Within r2SCAN+rVV10 with HSE06 band edges, the bcc tungsten (100)/tetragonal RuIn<sub>3</sub> (001) interface (remark: this method failed a lab check: a barrier's change between two metals on one substrate) is found to have a Schottky barrier to the conduction band of 0.278 eV and a Schottky barrier to the valence band of 0.281 eV. Within r²SCAN, HfZrFe<sub>2</sub> (Fm-3m) is found to have a CIELAB lightness of 77, a CIELAB red-green coordinate a* of 1, a CIELAB b* of 1 and a CIE 1976 a,b chroma of 2. SiGe (P6<sub>3</sub>mc) was studied in HSE06, where its calculated bandgap energy equals 1.1 eV. Experimentally, Si0.5Ge0.5 (alloy, amorphous) has an optical gap of 1.43 eV (film, hydrogenated a-Si,Ge:H, about 50 at.% Ge, magnetron sputtered, Tauc plot). Within GGA-PBEsol, scandium oxyorthosilicate (I4<sub>1</sub>/amd) is found to have a ΔE<sub>f</sub> of -3.3 eV atom⁻¹.